Computed values

Within r²SCAN, orthorhombic CrNi2 (Immm, no. 71) (on the lattice of MoNi2) is found to have a density of electronic states g(E) within roughly 0.2 eV on either side of the Fermi level of 1.032 states/eV per atom and an average electron speed at the Fermi level of 2.596 10⁵ m/s.
Within PBEsol+DMFT, tetragonal Sr3TiRuO7 (I4mm, no. 107) is found to have a maximum dynamically screened moment of a d shell in the paramagnetic state of 1.018 μ_B and a largest instantaneous d-shell magnetic moment of 1.787 μ_B.
Within r²SCAN, hexagonal SmNiAs (P-6m2, no. 187) is found to have an unscreened plasma frequency of 3.53 eV, a r.m.s. Fermi speed of 3.98 ×10⁵ m/s, a bulk resistivity × electron mean free path of 17.9 ×10⁻¹⁶ Ω m², an ωp,min of 3.31 eV, a maximum Drude plasma frequency of 3.63 eV and a ρλ along the most favorable axis of 15.6 ×10⁻¹⁶ Ω m².
rhombohedral magnesium hafnate (MgHfO3) (R3c, no. 161) (temperature: 300) was studied in Boltzmann equation in PET-MAD, on a structure that the potential relaxed and DFT didn't, where its direction-averaged lattice thermal conductivity at 300 K from the phonon BTE with a machine-learning interatomic potential equals 12.00 W/m·K, its BTE-calculated κ_latt in the direction of easiest heat flow at 300 K (ML interatomic potential) equals 13.74 W/m·K, its min. principal κL (300 K, BTE, MLIP) equals 11.14 W/m·K, its highest-to-lowest directional ratio of lattice thermal conductivity κl at 300 K obtained by solving the BTE with a machine learning potential (MLP) equals 1.23, its MLIP-BTE average κ_lat at 300 K with no isotope scattering equals 12.10 W/m·K and its mean ratio of phonon linewidth to phonon frequency at 300 K from the Boltzmann equation with MLIP force constants equals 1.39 %.
trigonal PbZn5Se2Te4 (P3m1, no. 156) was studied in PET-OMat-S (machine-learned potential) (remark: without LO-TO splitting), where its highest phonon wavenumber at q = 0 (without LO–TO splitting) equals 195 cm^-1.
Within r²SCAN, monoclinic Ca3Pd4Sn2 (C2/m, no. 12) is found to have an interband part of Im ε(ω) at a photon energy of 0.5 eV of 62, an interband part of Im ε(ω) at a photon energy of 0.75 eV of 31, an interband part of Im ε(ω) at a photon energy of 1 eV of 20, an interband part of Im ε(ω) at a photon energy of 1.25 eV of 27, an interband part of Im ε(ω) at a photon energy of 1.5 eV of 16 and an interband part of Im ε(ω) at a photon energy of 2 eV of 8.5.
tetragonal YCu4P2 (P4_2/mnm, no. 136) was studied in r²SCAN, where its elastic modulus c11 equals 194 GPa, its elastic modulus c12 equals 118 GPa, its elastic modulus c13 equals 82.7 GPa, its elastic modulus c33 equals 236 GPa, its elastic modulus c44 equals 63.5 GPa and its elastic modulus c66 equals 76.1 GPa.
monoclinic LiFe(CO3)(SO4) (P2_1, no. 4) was studied in r2SCAN+U, where its net magnetization equals 0.00 μB/atom.